Simulation summary

Q: What does r2SCAN give for SrGaF6 (Fm-3m)?
A: The ratio of absorption cross-section to particle volume for a small sphere suspended in water at wavelengths of 400 to 700 nm is 2.6 μm²/μm³ and the ratio of absorption cross-section to particle volume for a small sphere suspended in water at wavelengths of 700 to 1350 nm is 0.60 μm²/μm³.

Task: estimate the r2SCAN result for Rh7Sn (Fm-3m).
Answer: ratio of absorption cross-section to particle volume for a small sphere suspended in water at wavelengths of 400 to 700 nm 12 μm²/μm³ and ratio of absorption cross-section to particle volume for a small sphere suspended in water at wavelengths of 700 to 1350 nm 2.2 μm²/μm³

Q: What does r2SCAN give for ZnGaAl2 (P4/mmm)?
A: The ratio of absorption cross-section to particle volume for a small sphere suspended in water at wavelengths of 400 to 700 nm is 2.8 μm²/μm³ and the ratio of absorption cross-section to particle volume for a small sphere suspended in water at wavelengths of 700 to 1350 nm is 1.2 μm²/μm³.

Task: estimate the r2SCAN+rVV10 result for As2SnTe4 (Cmcm).
Answer: ratio of absorption cross-section to particle volume for a small sphere suspended in water at wavelengths of 400 to 700 nm 8.6 μm²/μm³ and ratio of absorption cross-section to particle volume for a small sphere suspended in water at wavelengths of 700 to 1350 nm 1.8 μm²/μm³

Q: What does r2SCAN give for Si4W3Y2 (P21/c)?
A: The ratio of absorption cross-section to particle volume for a small sphere suspended in water at wavelengths of 400 to 700 nm is 13 μm²/μm³ and the ratio of absorption cross-section to particle volume for a small sphere suspended in water at wavelengths of 700 to 1350 nm is 5.1 μm²/μm³.

Task: estimate the r2SCAN result for Sc4Rh2PdIn (R-3m).
Answer: ratio of absorption cross-section to particle volume for a small sphere suspended in water at wavelengths of 400 to 700 nm 20 μm²/μm³ and ratio of absorption cross-section to particle volume for a small sphere suspended in water at wavelengths of 700 to 1350 nm 8.6 μm²/μm³

Task: estimate the r2SCAN result for Ta3SiC2 (P63/mmc).
Answer: ratio of absorption cross-section to particle volume for a small sphere suspended in water at wavelengths of 400 to 700 nm 15 μm²/μm³ and ratio of absorption cross-section to particle volume for a small sphere suspended in water at wavelengths of 700 to 1350 nm 4.6 μm²/μm³

Task: estimate the r2SCAN result for As2Au2La (Cmcm).
Answer: ratio of absorption cross-section to particle volume for a small sphere suspended in water at wavelengths of 400 to 700 nm 16 μm²/μm³ and ratio of absorption cross-section to particle volume for a small sphere suspended in water at wavelengths of 700 to 1350 nm 6.0 μm²/μm³

Task: estimate the r2SCAN result for ordered LaNiGe0.5Si0.5 (P4mm).
Answer: ratio of absorption cross-section to particle volume for a small sphere suspended in water at wavelengths of 400 to 700 nm 16 μm²/μm³ and ratio of absorption cross-section to particle volume for a small sphere suspended in water at wavelengths of 700 to 1350 nm 5.6 μm²/μm³

Task: estimate the r2SCAN+rVV10 result for AsGe2La6Se3 (C2/m).
Answer: ratio of absorption cross-section to particle volume for a small sphere suspended in water at wavelengths of 400 to 700 nm 13 μm²/μm³ and ratio of absorption cross-section to particle volume for a small sphere suspended in water at wavelengths of 700 to 1350 nm 7.1 μm²/μm³

Q: What does r2SCAN give for BaSrAuGe3 (Fmmm)?
A: The ratio of absorption cross-section to particle volume for a small sphere suspended in water at wavelengths of 400 to 700 nm is 13 μm²/μm³ and the ratio of absorption cross-section to particle volume for a small sphere suspended in water at wavelengths of 700 to 1350 nm is 6.2 μm²/μm³.

Q: What does r2SCAN give for Ca2MgNSn (P4/mmm)?
A: The ratio of absorption cross-section to particle volume for a small sphere suspended in water at wavelengths of 400 to 700 nm is 12 μm²/μm³ and the ratio of absorption cross-section to particle volume for a small sphere suspended in water at wavelengths of 700 to 1350 nm is 12 μm²/μm³.

Task: estimate the r2SCAN result for PtTi2V (P42/mmc).
Answer: ratio of absorption cross-section to particle volume for a small sphere suspended in water at wavelengths of 400 to 700 nm 15 μm²/μm³ and ratio of absorption cross-section to particle volume for a small sphere suspended in water at wavelengths of 700 to 1350 nm 2.9 μm²/μm³

Task: estimate the r2SCAN result for Fe2NiTi3 (P4/mmm).
Answer: ratio of absorption cross-section to particle volume for a small sphere suspended in water at wavelengths of 400 to 700 nm 11 μm²/μm³ and ratio of absorption cross-section to particle volume for a small sphere suspended in water at wavelengths of 700 to 1350 nm 5.3 μm²/μm³

Q: What does r2SCAN give for AgRhZn2 (P4/mmm)?
A: The ratio of absorption cross-section to particle volume for a small sphere suspended in water at wavelengths of 400 to 700 nm is 16 μm²/μm³ and the ratio of absorption cross-section to particle volume for a small sphere suspended in water at wavelengths of 700 to 1350 nm is 7.4 μm²/μm³.

Task: estimate the r2SCAN result for Mg4NiRh (P4/mmm).
Answer: ratio of absorption cross-section to particle volume for a small sphere suspended in water at wavelengths of 400 to 700 nm 18 μm²/μm³ and ratio of absorption cross-section to particle volume for a small sphere suspended in water at wavelengths of 700 to 1350 nm 6.1 μm²/μm³

Q: What does r2SCAN give for Au2Ni2Zn3 (C2/m)?
A: The ratio of absorption cross-section to particle volume for a small sphere suspended in water at wavelengths of 400 to 700 nm is 18 μm²/μm³ and the ratio of absorption cross-section to particle volume for a small sphere suspended in water at wavelengths of 700 to 1350 nm is 5.2 μm²/μm³.

Task: estimate the r2SCAN+rVV10 result for Ba2AuAs2 (C2/m).
Answer: ratio of absorption cross-section to particle volume for a small sphere suspended in water at wavelengths of 400 to 700 nm 13 μm²/μm³ and ratio of absorption cross-section to particle volume for a small sphere suspended in water at wavelengths of 700 to 1350 nm 2.7 μm²/μm³

Q: What does r2SCAN give for CaCo2Ga (R-3m)?
A: The ratio of absorption cross-section to particle volume for a small sphere suspended in water at wavelengths of 400 to 700 nm is 22 μm²/μm³ and the ratio of absorption cross-section to particle volume for a small sphere suspended in water at wavelengths of 700 to 1350 nm is 6.3 μm²/μm³.

Task: estimate the r2SCAN result for Cu5HfSc4 (P4/mmm).
Answer: ratio of absorption cross-section to particle volume for a small sphere suspended in water at wavelengths of 400 to 700 nm 25 μm²/μm³ and ratio of absorption cross-section to particle volume for a small sphere suspended in water at wavelengths of 700 to 1350 nm 8.8 μm²/μm³

Q: What does r2SCAN give for LaNbRu2 (P4/mmm)?
A: The ratio of absorption cross-section to particle volume for a small sphere suspended in water at wavelengths of 400 to 700 nm is 10 μm²/μm³ and the ratio of absorption cross-section to particle volume for a small sphere suspended in water at wavelengths of 700 to 1350 nm is 3.7 μm²/μm³.

Q: What does r2SCAN+rVV10 give for BiInMg (Pnma)?
A: The ratio of absorption cross-section to particle volume for a small sphere suspended in water at wavelengths of 400 to 700 nm is 11 μm²/μm³ and the ratio of absorption cross-section to particle volume for a small sphere suspended in water at wavelengths of 700 to 1350 nm is 2.9 μm²/μm³.

Q: What does r2SCAN give for Ag2LaSc (P4/mmm)?
A: The ratio of absorption cross-section to particle volume for a small sphere suspended in water at wavelengths of 400 to 700 nm is 25 μm²/μm³ and the ratio of absorption cross-section to particle volume for a small sphere suspended in water at wavelengths of 700 to 1350 nm is 7.3 μm²/μm³.

Q: What does r2SCAN give for Ag4AuBa2Ga3 (P-4m2)?
A: The ratio of absorption cross-section to particle volume for a small sphere suspended in water at wavelengths of 400 to 700 nm is 29 μm²/μm³ and the ratio of absorption cross-section to particle volume for a small sphere suspended in water at wavelengths of 700 to 1350 nm is 5.4 μm²/μm³.